Simulation summary

Vac_{O} in La₃AgO₆ in No. 10 (crystallographic site 2l, atomic coordinates 0.5, 0.25, 0.5) was studied in r2SCAN with HSE06 band edges (remark: further charges may be stable), where its unpaired electrons (charge +2) equals 0.00 and its unpaired electrons (charge +1) equals 1.
Sn_{Hg} in wurtzite-stannite Ag₂HgSnSe₄ was studied in r2SCAN+rVV10 with HSE06 band edges (remark: further charges may be stable), where its unpaired electrons (charge +2) equals 0.00 and its unpaired electrons (charge +1) equals 1.
Ba_{Te} in Ba₂P₂TeO₉ in No. 2 was studied in r2SCAN with HSE06 band edges, where its unpaired electrons (charge -1) equals 1 and its unpaired electrons (charge -2) equals 0.00.
Within r2SCAN with HSE06 band edges, N on Se's site in Mg5Se4S in Immm (site 4j at 0.5 0 0.3) (remark: further charges may be stable) is found to have a unpaired electrons (charge 0) of 1 and a unpaired electrons (charge -1) of 0.00.
Within r2SCAN with HSE06 band edges, Cl_{O} in LaTmO₃ in No. 62 (4c position, (x, y, z) = (0.45, 0.25, 0.62)) (remark: further charges may be stable) is found to have a unpaired electrons (charge +1) of 0.00 and a unpaired electrons (charge 0) of 1.
Within r2SCAN with HSE06 band edges, Mg_{Ga} in β-Ga₂Se₃ (on the 4a site, fractional coordinates 0, 0.09, 0) (remark: further charges may be stable) is found to have a unpaired electrons (charge 0) of 1 and a unpaired electrons (charge -1) of 0.00.
Within r2SCAN+rVV10 with HSE06 band edges, a vanadium-on-Mg substitution in YMgAlSe₄ in No. 74 (remark: further charges may be stable) is found to have a unpaired electrons (charge +2) of 1, a unpaired electrons (charge +1) of 2 and a unpaired electrons (charge 0) of 3.
Sb on Sn's site in CaSnO3 in R-3 was studied in r2SCAN with HSE06 band edges, where its unpaired electrons (charge +1) equals 0.00, its unpaired electrons (charge 0) equals 1 and its unpaired electrons (charge -1) equals 0.00.
Within r2SCAN with HSE06 band edges, interstitial O in monoclinic HfO2 in P21/c is found to have a unpaired electrons (charge +2) of 0.00, a unpaired electrons (charge +1) of 1, a unpaired electrons (charge 0) of 0.00 and a unpaired electrons (charge -2) of 0.00.
W on Ta's site in wolframite-type GaTaO4 in P2/c was studied in r2SCAN with HSE06 band edges, where its unpaired electrons (charge +1) equals 0.00, its unpaired electrons (charge 0) equals 1, its unpaired electrons (charge -2) equals 1 and its unpaired electrons (charge -3) equals 0.00.
K_{Ba} in Ba₂SrTeO₆ in No. 148 was studied in r2SCAN with HSE06 band edges, where its unpaired electrons (charge 0) equals 1 and its unpaired electrons (charge -1) equals 0.00.
Fᵢ in InF₃ in No. 167 was studied in r2SCAN with HSE06 band edges, where its unpaired electrons (charge 0) equals 1 and its unpaired electrons (charge -1) equals 0.00.
S_{Br} in PrOBr in No. 129 was studied in r2SCAN+rVV10 with HSE06 band edges, where its unpaired electrons (charge +3) equals 0.00, its unpaired electrons (charge +2) equals 1, its unpaired electrons (charge +1) equals 0.00, its unpaired electrons (charge 0) equals 1 and its unpaired electrons (charge -1) equals 0.00.
S on F's site in LiTiF5 in C2/c (site 4e at 0 0.93 0.25) was studied in r2SCAN with HSE06 band edges (remark: further charges may be stable), where its unpaired electrons (charge +3) equals 0.00, its unpaired electrons (charge 0) equals 1 and its unpaired electrons (charge -1) equals 0.00.
Zr on Ba's site in Ba3Zr2O7 in I4/mmm (site 4e at 0 0 0.19) was studied in r2SCAN with HSE06 band edges (remark: further charges may be stable), where its unpaired electrons (charge +2) equals 0.00 and its unpaired electrons (charge +1) equals 1.
Sᵢ in CdI2-type HfS₂ was studied in r2SCAN+rVV10 with HSE06 band edges, where its unpaired electrons (charge +2) equals 0.00, its unpaired electrons (charge +1) equals 1 and its unpaired electrons (charge 0) equals 0.00.
Within r2SCAN with HSE06 band edges, B_{S} in CaB₄S₇ in No. 31 (4b site (0.24, 0.84, 0.51)) (remark: further charges may be stable) is found to have a unpaired electrons (charge +2) of 1, a unpaired electrons (charge +1) of 0.00, a unpaired electrons (charge -1) of 0.00, a unpaired electrons (charge -2) of 1 and a unpaired electrons (charge -3) of 0.00.
Within r2SCAN with HSE06 band edges, a vanadium-on-Al substitution in zinc-blende AlN is found to have a unpaired electrons (charge +2) of 0.00, a unpaired electrons (charge +1) of 1 and a unpaired electrons (charge 0) of 2.
Nb_{W} in Ag₂W₂O₇ in No. 2 (Wyckoff site 2i, x = 0.23, y = 0.79, z = 0.05) was studied in r2SCAN with HSE06 band edges (remark: further charges may be stable), where its unpaired electrons (charge 0) equals 1 and its unpaired electrons (charge -1) equals 0.00.
Within r2SCAN with HSE06 band edges, Vac_{Ga} in MgGa₄O₇ in No. 15 (8f site, fractional coordinates 0.12, 0.44, 0.71) is found to have a unpaired electrons (charge +2) of 1, a unpaired electrons (charge +1) of 0.00, a unpaired electrons (charge 0) of 1, a unpaired electrons (charge -1) of 0.00, a unpaired electrons (charge -2) of 1 and a unpaired electrons (charge -3) of 0.00.
Mn_{Mg} in Mg₂Ti₃O₈ in No. 186 (2b position, fractional coordinates 1/3, 2/3, 0.39) was studied in r2SCAN with HSE06 band edges, where its unpaired electrons (charge +4) equals 1, its unpaired electrons (charge +2) equals 3, its unpaired electrons (charge +1) equals 4 and its unpaired electrons (charge 0) equals 5.
Zr_{La} in Ca₂LaNbO₆ in No. 7 was studied in r2SCAN with HSE06 band edges (remark: further charges may be stable), where its unpaired electrons (charge +1) equals 0.00 and its unpaired electrons (charge 0) equals 1.
Within r2SCAN with HSE06 band edges, Si_{V} in Mg₂V₂O₇ in No. 2 (Wyckoff site 2i, x = 0.36, y = 0.29, z = 0.86) is found to have a unpaired electrons (charge +2) of 1, a unpaired electrons (charge +1) of 0.00, a unpaired electrons (charge 0) of 1 and a unpaired electrons (charge -1) of 0.00.
Li on Sr's site in SrAl2Se4 in Cccm was studied in r2SCAN+rVV10 with HSE06 band edges (remark: further charges may be stable), where its unpaired electrons (charge 0) equals 1 and its unpaired electrons (charge -1) equals 0.00.
Within r2SCAN+rVV10 with HSE06 band edges, Ag on Cd's site in Rb2CdCl4 in I4/mmm is found to have a unpaired electrons (charge 0) of 1 and a unpaired electrons (charge -1) of 0.00.
Ge vacancy in Ge5Si11 in P1 (site 1a at 0.49 0.43 0.69) was studied in r2SCAN with HSE06 band edges, where its unpaired electrons (charge +1) equals 1, its unpaired electrons (charge 0) equals 0.00 and its unpaired electrons (charge -1) equals 1.
Interstitial Ca in CaV2O6 in C2/m was studied in r2SCAN with HSE06 band edges (remark: further charges may be stable), where its unpaired electrons (charge +2) equals 0.00 and its unpaired electrons (charge +1) equals 1.
Vac_{C} in C₈H₈O₂ in No. 14 (4e site (0.16, 0.02, 0.38)) was studied in r2SCAN+rVV10 with HSE06 band edges, where its unpaired electrons (charge +1) equals 1 and its unpaired electrons (charge 0) equals 0.00.
Cᵢ in Sc₂CF₂ in No. 164 was studied in r2SCAN+rVV10 with HSE06 band edges, where its unpaired electrons (charge -2) equals 0.00.
Within r2SCAN with HSE06 band edges, Ag vacancy in Ag3NSeO3 in R3c is found to have a unpaired electrons (charge +1) of 0.00 and a unpaired electrons (charge 0) of 1.
F_{O} in C₃H₃InO₆ in No. 173 (6c position, (x, y, z) = (0.02, 0.58, 0.76)) was studied in r2SCAN+rVV10 with HSE06 band edges, where its unpaired electrons (charge +1) equals 0.00, its unpaired electrons (charge 0) equals 1 and its unpaired electrons (charge -1) equals 0.00.
Sn vacancy in In4Sn3O12 in P1 (site 1a at 0.26 0.08 0.54) was studied in r2SCAN with HSE06 band edges (remark: further charges may be stable), where its unpaired electrons (charge +4) equals 0.00, its unpaired electrons (charge +3) equals 1, its unpaired electrons (charge +1) equals 1, its unpaired electrons (charge 0) equals 0.00 and its unpaired electrons (charge -4) equals 0.00.